Computed values

Crystal, Space group, Functional, λ
InNTi2, P63/mmc, linear response in PBEsol, 0.40
GaBr, P-3m1, linear response in PBEsol, 0.86
antiperovskite AlLa3N, Pm-3m, linear response in PBEsol, 0.40
CdSr2, I4/mmm, linear response in PBEsol, 0.21
L21 AlNi2Zr, -, linear response in PBEsol, 0.91
Ba2Cu2Se, R-3m, linear response in PBEsol, 0.29
Bi6Li5, Immm, linear response in PBEsol, 0.75
PdSSe, P213, linear response in PBEsol, 0.99
AsSbSn2, R-3m, linear response in r²SCAN, 0.57
BaCu2, P6/mmm, linear response in PBEsol, 0.22
Ir3Mg2Si, P63/mmc, linear response in PBEsol, 1.26
AlCa2Ge2, P4/mbm, linear response in PBEsol, 0.89